Computed values

With DFT (PBEsol), we obtain for Ag₂AuSn (P3m1, No. 156) a unit-cell volume of 75.21 Å³, a number of atoms in the cell of 4 and a volume per atom of 18.80 Å³.
With AM05, we obtain for ThNi₂ (Fd3̄m, No. 227) a unit-cell volume of 374.5 Å³ and a number of formula units Z of 8.
With DFT (r2SCAN), we obtain for La₂Ir₃PtSb₄ (P4̄m2, No. 115) a unit-cell volume of 221.8 Å³ and a number of atoms in the cell of 10.
Calculations on Nb₂Ta₃Mo₄ (P3̄m1, No. 164) with DFT (PBEsol) yield a unit-cell volume of 147.9 Å³ and a number of atoms in the cell of 9.
Calculations on InGa4P5 (I-4m2) with DFT (r2SCAN) yield a unit-cell volume of 425.7 Å³ and a number of formula units Z of 2.
With DFT (r2SCAN), we obtain for CaMg₁₄Cu (Amm2, No. 38) a unit-cell volume (Z = 2) of 725.1 Å³.
Calculations on NaNpTaO₆ (P3̄1c, No. 163) with r2SCAN+U yield a unit-cell volume (Z = 2) of 257.8 Å³ and a volume per atom of 14.32 Å³.
Calculations on KBiS₂ (P3̄m1, No. 164) with PET-OMat-S+D3(BJ) (machine-learned potential) yield a unit-cell volume of 107.6 Å³, a number of atoms in the cell of 4 and a volume per atom of 26.91 Å³.
With rev-vdW-DF2, we obtain for Sn₃SeS₃Te₂ (P3m1, No. 156) a unit-cell volume of 235.9 Å³ and a number of formula units Z of 1.
With AM05, we obtain for Nb₂Fe₃Sn₂ (R3m, No. 160) a unit-cell volume (hexagonal axes) of 321.3 Å³ and a number of formula units Z of 3.
With DFT (r2SCAN), we obtain for InAlTe3 (Cm) a unit-cell volume (Z = 4) of 799.0 Å³ and a volume per atom of 39.95 Å³.
With SevenNet-0 (machine-learned potential), we obtain for InNaS (P4/mmm, No. 123) a unit-cell volume of 84.80 Å³ and a number of formula units Z of 1.